Computed values

r2SCAN gives InAgHf2 (space group P4/mmm) an E above hull of 94 meV/atom, an E_coh of 4.59 eV/atom, a Fermi-level density of states of 0.70 per eV per atom, an unrenormalized Sommerfeld coefficient γ0 of 6.64 mJ/(mol K²), a theoretical density of 11.87 g/cm³ and a formation energy per atom including spin-orbit coupling of -0.089 eV/atom.
r²SCAN+U gives FeMn13Si2O22 (space group P-3m1) an E above hull of 59 meV/atom, a Fermi-level density of states of 0.19 per eV per atom, an unrenormalized Sommerfeld coefficient γ0 of 16.7 mJ/(mol K²) and a theoretical density of 4.59 g/cm³.
r2SCAN predicts that InHf3 (space group I4/mmm) has an E above hull of 0.0 meV/atom, an E_coh of 5.56 eV/atom, a Fermi-level density of states of 0.74 per eV per atom, an unrenormalized Sommerfeld coefficient γ0 of 7.00 mJ/(mol K²), a theoretical density of 12.4 g/cm³ and a formation energy per atom including spin-orbit coupling of -0.186 eV/atom.
r2SCAN predicts that Ag3CaSr (space group Cmcm) has an E above hull of 13 meV/atom, an E_coh of 2.78 eV/atom, a Fermi-level density of states of 0.47 per eV per atom, an unrenormalized Sommerfeld coefficient γ0 of 5.60 mJ/(mol K²) and a theoretical density of 5.60 g/cm³.